In₂Al₃N₅ [#166] | CHGNet 0.3.0 (machine-learned potential) | volume of the conventional unit cell (hexagonal axes) 309.7 Å³ | number of formula units Z 3
Hf₁₀Ga₇ [#162] | DFT (r2SCAN) | volume of the conventional unit cell 325.9 Å³ | number of atoms in the cell 17
CoAl2 [Fddd] | DFT (PBEsol) | volume of the conventional unit cell 648.9 Å³ | number of atoms in the cell 48
Cs₃Li₂GeAsP₂ [#2] | rev-vdW-DF2 | volume of the conventional unit cell 501.5 Å³ | number of formula units Z 2
Mg₂VO₃ [#164] | DFT (r2SCAN) (remark: doubtful: a missing or small moment may come from starting with too little spin, or none) | volume of the conventional unit cell (Z = 1) 54.19 Å³ | volume per atom 9.031 Å³
Nd2FeNiO6 [P4/mmm] | DFT (PBEsol) | volume of the conventional unit cell 106.4 Å³ | number of atoms in the cell 10 | volume per atom 10.64 Å³
Au₄SnSb [#12] | DFT (PBEsol) | volume of the conventional unit cell (12 atoms) 246.9 Å³ | volume per atom 20.57 Å³
TaOBr₂I [#12] | r2SCAN+D3(BJ) | volume of the conventional unit cell (Z = 4) 556.2 Å³
CdBi2 [Pnnm] | r2SCAN+rVV10 | volume of the conventional unit cell (6 atoms) 182.9 Å³
In₅P₂AsSb₂ [#160] | DFT (r2SCAN) | volume of the conventional unit cell (hexagonal axes) 898.6 Å³ | number of atoms in the cell 30 | volume per atom 29.95 Å³
CsLuO2 [R-3m] | SG4 | volume of the conventional unit cell (hexagonal axes, 12 atoms) 208.5 Å³
GeInSbSe [P3m1] | r2SCAN+D3(BJ) | volume of the conventional unit cell (4 atoms) 118.6 Å³ | volume per atom 29.64 Å³
Sc₃MnC₃ [#63] | DFT (r2SCAN) | volume of the conventional unit cell (Z = 4) 369.0 Å³
Sr3Ag2Zn2P4 [P-3m1] | DFT (r2SCAN) | volume of the conventional unit cell 245.1 Å³ | number of atoms in the cell 11
HfV₂CrC₄ [#160] | DFT (r2SCAN) (remark: doubtful) | volume of the conventional unit cell (hexagonal axes) 235.0 Å³ | number of atoms in the cell 24
Cd6S3Se2Te [P3m1] | DFT (PBEsol) | volume of the conventional unit cell (12 atoms) 327.5 Å³
Sc₃GaAl₃P₇ [#160] | DFT (r2SCAN) | volume of the conventional unit cell (hexagonal axes) 953.5 Å³ | number of formula units Z 3 | volume per atom 22.70 Å³
Cs₂Ag₂HfSe₄ [#21] | SCAN | volume of the conventional unit cell 568.8 Å³ | number of atoms in the cell 18 | volume per atom 31.60 Å³
CsNaSeF6 [P312] | DFT (r2SCAN) | volume of the conventional unit cell 182.0 Å³ | number of atoms in the cell 9
Ti₂V₂Cr [#69] | MACE-MPA-0 (machine-learned potential) | volume of the conventional unit cell (Z = 4) 284.0 Å³
ScHfN2 [R-3m] | DFT (PBEsol) | volume of the conventional unit cell (hexagonal axes) 135.0 Å³ | number of atoms in the cell 12
Ir₃NiSi₈ [#166] | DFT (PBEsol) | volume of the conventional unit cell (hexagonal axes) 530.4 Å³ | number of formula units Z 3
Nb₃Pt₄ [#139] | MACE-MPA-0 (machine-learned potential) | volume of the conventional unit cell (14 atoms) 235.7 Å³ | volume per atom 16.84 Å³
Zn₃Cd₂S₂Te₃ [#8] | PBEsol+D3 | volume of the conventional unit cell 522.1 Å³ | number of atoms in the cell 20 | volume per atom 26.11 Å³